Simulation summary

r2SCAN and r2SCAN+rVV10 predicts that Ag2GeTe2Se (space group Cmc21, no. 36) has a low-frequency dielectric constant of 15.9.
r2SCAN+U and HSE06 predicts that MoInO4 (space group P21/c, no. 14) has a low-frequency dielectric constant of 23.5.
r2SCAN+U and HSE06 predicts that Cr3B7O13Br (space group F-43c) has a low-frequency dielectric constant of 9.2.
r2SCAN gives Ca2VO7As (space group Cm, no. 8) a low-frequency dielectric constant of 8.3.
r2SCAN predicts that Pb3Li14Rb2O14 (space group Immm, no. 71) has a low-frequency dielectric constant of 11.0.
PBE predicts that defect stannite In2HgTe4 has a low-frequency dielectric constant of 16.8. In the lab, it shows a static permittivity of 11.06 (defect stannite, single crystal, in the basal plane, 300 K, infrared reflectivity).
r2SCAN and r2SCAN+rVV10 predicts that La2SeS2 (space group Immm, no. 71) has a low-frequency dielectric constant of 12.8.
r2SCAN gives LiH3N3C3O3Cl (space group R3m) a low-frequency dielectric constant of 4.2.